Calculated properties

## Ba$_{4}$NpZr$_{3}$O$_{12}$ in #229
DFT-r2SCAN results
cell volume V: 619.6 Å³
number of formula units Z: 2

## CoAuPb$_{4}$ in #97
DFT-PBE results
cell volume V: 295.1 Å³
number of atoms in the cell: 12

## Ca4Zr4S7O5 in P1
SevenNet-l3i5 (machine-learned potential) results
cell volume V: 394.7 Å³
number of atoms in the cell: 20

## thallium bismuth sulfide in #166
PET-OMAD-S (machine-learned potential) results
cell volume V (hexagonal axes, 12 atoms): 312.6 Å³